Calculations on CeTi2O6 in C2/c with r²SCAN yield a net moment of 0.00 μB per formula unit.
With r2SCANh, we obtain for IrTa7Nb7ReO40 in Cm a net moment of 0.00 μB per formula unit.
Calculations on Cu3B7O13I in F-43c with r²SCAN yield a net moment of 0.00 μB per formula unit.
Calculations on RbBaUS$_4$ in I4mm with r2SCAN+rVV10 yield a net moment of 0.00 μB per formula unit.
With LDA+U, we obtain for MnAl2O4 spinel in Fd-3m a net moment of 0.00 μB per formula unit.
Calculations on ZrSe3 in P21/m with r2SCAN+rVV10 yield a net moment of 0.00 μB per formula unit.
With r²SCAN, we obtain for Sc$_3$As$_2$S in Immm a net moment of 0.00 μB per formula unit.
With r2SCAN+U, we obtain for MnSc$_2$VO$_6$ in P1 a net moment of 0.00 μB per formula unit.
With HSE, we obtain for lanthanum arsenate (LaAsO$_4$) in I4$_1$/a a net moment of 0.00 μB per formula unit.
Calculations on UPdBi$_2$ in P4/nmm with LDA (VWN) yield a net moment of 0.00 μB per formula unit.
With DFT-LDA, we obtain for HoSH in P-6m2 (remark: another spin order may be lower) a net moment of 3.96 μB per formula unit.
With r²SCAN, we obtain for Au$_6$AlSi in I-42m a net moment of 0.00 μB per formula unit.